cubic CuAuS (space group Fd-3m, cubic)
functional: r2SCAN
cell volume V: 1085 Å³
number of atoms in the cell: 48

Pd4Si (space group Cmmm)
functional: r2SCAN
cell volume V: 152.2 Å³
number of formula units Z: 2
volume per atom: 15.22 Å³

cubic Ba2CoZnSe6 (space group Fm-3m, cubic)
functional: PBEsol
cell volume V: 946.7 Å³
number of formula units Z: 4
volume per atom: 23.67 Å³

Zn8PdPt (space group P4/m)
functional: PBEsol
cell volume V (10 atoms): 137.4 Å³

cubic WRh3 (space group Pm-3m, cubic)
functional: r2SCAN
cell volume V (Z = 1): 56.33 Å³
volume per atom: 14.08 Å³

monoclinic LuMgV2O6 (space group Pc, monoclinic)
functional: r²SCAN+U
cell volume V (20 atoms): 204.8 Å³

cubic ScRhZn2 (space group Fm-3m, cubic)
functional: r2SCAN
cell volume V: 241.4 Å³
number of formula units Z: 4

monoclinic ordered In0.5Al0.5Se (space group Cm, monoclinic)
functional: PBEsol
cell volume V: 412.1 Å³
number of atoms in the cell: 16